Calculations on Fe2V(PO4)3 (space group No. 15) (for T = 300 K) with r²SCAN+U yield a lattice component of thermal conductivity (κl) of 2.3 W/(m K), a lattice thermal conductivity κ_pure of isotopically pure material of 2.3 W/(m K), a lattice contribution to the thermal conductivity with 100 nm grains of 2.1 W/(m K), a lattice heat diffusivity of 0.99 mm²/s, an isochoric heat capacity per unit volume of 2.30 MJ/(m³ K) and a specific-heat-weighted anharmonic phonon linewidth in percent of frequency of 3.8.

Calculations on Ca2SiS4 (space group Pnma) (at 300 K) with DFT (r2SCAN) yield an a-axis lattice thermal conductivity of 2.6 W/(m K), a lattice thermal conductivity along the b axis of 3.8 W/(m K) and a κ_lat (c axis) of 5.2 W/(m K).

Calculations on Sc2S3 (space group No. 70) (for T = 300 K) with DFT (r2SCAN) yield an a-axis lattice thermal conductivity of 5.3 W/(m K), a lattice thermal conductivity along the b axis of 5.2 W/(m K) and a κ_lat (c axis) of 5.0 W/(m K).

With r²SCAN+rVV10, we obtain for Sr2OI2 (space group Ibam) (at 300 K) a lattice component of thermal conductivity (κl) of 0.97 W/(m K), a lattice thermal conductivity κ_pure of isotopically pure material of 0.97 W/(m K), a lattice contribution to the thermal conductivity with 100 nm grains of 0.87 W/(m K), a lattice heat diffusivity of 0.78 mm²/s, an isochoric heat capacity per unit volume of 1.25 MJ/(m³ K) and a specific-heat-weighted anharmonic phonon linewidth in percent of frequency of 4.2.

With r²SCAN+U, we obtain for orthorhombic TmFeO3 (for T = 300 K) an a-axis lattice thermal conductivity of 5.1 W/(m K), a lattice thermal conductivity along the b axis of 4.6 W/(m K) and a κ_lat (c axis) of 5.2 W/(m K).

Calculations on Cu2ZnO4 (space group R3m) (at 300 K) with DFT (r2SCAN) yield a lattice component of thermal conductivity (κl) of 17 W/(m K), a lattice thermal conductivity κ_pure of isotopically pure material of 17 W/(m K), a lattice contribution to the thermal conductivity with 100 nm grains of 8.4 W/(m K), a lattice heat diffusivity of 5.3 mm²/s, an isochoric heat capacity per unit volume of 3.25 MJ/(m³ K) and a specific-heat-weighted anharmonic phonon linewidth in percent of frequency of 1.4.

With DFT (r2SCAN), we obtain for SrMgB2O5 (space group P21/c) (at 300 K) a lattice component of thermal conductivity (κl) of 2.3 W/(m K), a lattice thermal conductivity κ_pure of isotopically pure material of 2.4 W/(m K), a lattice contribution to the thermal conductivity with 100 nm grains of 1.9 W/(m K), a lattice heat diffusivity of 0.99 mm²/s, an isochoric heat capacity per unit volume of 2.32 MJ/(m³ K) and a specific-heat-weighted anharmonic phonon linewidth in percent of frequency of 2.5.

With DFT (r2SCAN), we obtain for LaTaO4 (space group No. 13) (for T = 600 K) a lattice component of thermal conductivity (κl) of 3.2 W/(m K), a lattice thermal conductivity κ_pure of isotopically pure material of 3.2 W/(m K), a lattice contribution to the thermal conductivity with 100 nm grains of 2.6 W/(m K), a lattice heat diffusivity of 1.2 mm²/s, an isochoric heat capacity per unit volume of 2.79 MJ/(m³ K) and a specific-heat-weighted anharmonic phonon linewidth in percent of frequency of 4.3.